Simulation summary

Q: What does r2SCAN+U give for marsturite (CaHMn3NaO15Si5)?
A: The H–O nearest-neighbor distance is 1.04 Å, the Si–O nearest-neighbor distance is 1.59 Å, the Mn–O nearest-neighbor distance is 2.08 Å, the Na–O nearest-neighbor distance is 2.22 Å and the Ca–O nearest-neighbor distance is 2.31 Å.